Simulation summary

BaIn2 (Imma), holes | HSE06+SOC | Seebeck coefficient at 300 K and a carrier concentration of 1e+18 cm⁻³: 1 μV K⁻¹ | Seebeck coefficient at 300 K and a carrier concentration of 1e+19 cm⁻³: 1 μV K⁻¹ | Seebeck coefficient at 300 K and a carrier concentration of 1e+20 cm⁻³: 2 μV K⁻¹ | Seebeck coefficient at 300 K and a carrier concentration of 1e+21 cm⁻³: 10 μV K⁻¹
ScZr2Al (P4/mmm) | DFT-r2SCAN | imaginary part of the interband dielectric function at 0.5 eV: 64 | imaginary part of the interband dielectric function at 0.75 eV: 51 | imaginary part of the interband dielectric function at 1 eV: 39 | imaginary part of the interband dielectric function at 1.25 eV: 35 | imaginary part of the interband dielectric function at 1.5 eV: 32 | imaginary part of the interband dielectric function at 2 eV: 22
Pt(001) on GaPO4(01−12) (berlinite structure) | r2SCAN+rVV10 with HSE06 band edges | φBn: 2.71 eV
Y2AlCrO6 (P21/c), (11-3) surface, ending in O over 3 O, from the bulk band edges | DFT-HSE06 | surface IP: 6.85 eV
Y2Mn3FeGe4 (No. 115) | DFT-r2SCAN | V/N: 17.6 Å³/atom
HfTc4C5 (No. 194) | DFT-r2SCAN | ρ_calc: 10.15 g/cc | energy relative to competing phases: 245 meV/atom | cohesive energy Ec: 6.97 eV/atom | density of states at the Fermi level: 0.39 per eV per atom
CrRhIr6 (No. 123) | DFT-r2SCAN | D(EF): 0.80 per eV per atom
Ti4Nb3Mo4 (No. 12) | DFT-r2SCAN | shortest Nb–Mo bond length: 2.69 Å | shortest Ti–Mo bond length: 2.71 Å
Ba2AgSb (No. 225), Sb-site Ge | r2SCAN+rVV10 with HSE06 band edges | (0/−) thermodynamic transition level above the valence band edge: 0.00 eV | (0/−) thermodynamic transition level below the conduction band edge: 0.47 eV
La3BeInS7 (P63), (10-11) surface, ending in LaS over S and S and, on the other side, ending in In over BeS | DFT-r2SCAN | average surface energy of the two slab faces: 0.57 J/m^2 | half the trace of the mean surface stress tensor (tensile positive): -0.1 N/m
AlSb (F-43m) | r2SCAN+rVV10 and r2SCAN | piezoelectric stress coefficient e33 maximized over crystal orientation: 0.10 C/m² | max. longitudinal piezo coefficient d: 1.2 pC/N | largest piezoelectric shear constant d: 2.2 pC/N | hydrostatic d coefficient magnitude: 0.0 pC/N | effective g33 along the optimum direction: 12.3 mV m/N | highest thickness coupling coefficient k_t²: 0.1 %
BaY4Si3O13 (No. 173) | DFT-r2SCAN | electron DOS mass mde: 2.5 m_e | effective density of states in the conduction band at 300 K: 9.8e+19 per cm³ | energy separation to the next conduction band: 0.20 eV | hole effective mass: 6.4 m_e | hole DOS mass mdh: 10 m_e | valence band effective density of states Nv at 300 K: 7.9e+20 per cm³